Simulation summary

r2SCAN run on ScZn₃Rb₂F₁₂ (space group R3̄m) finished: real part of the dielectric function at 633 nm = 1.6, Im(ε) at 633 nm = 0.53
r2SCAN run on Zn₈PdSc₃ (space group R3m) finished: real part of the dielectric function at 633 nm = -6.3, Im(ε) at 633 nm = 18
r2SCAN run on AlZnMgSc (space group F4̄3m) finished: real part of the dielectric function at 633 nm = 2.8, Im(ε) at 633 nm = 15
r2SCAN run on GaPdRuMn (space group F4̄3m) finished: real part of the dielectric function at 633 nm = 8.0, Im(ε) at 633 nm = 18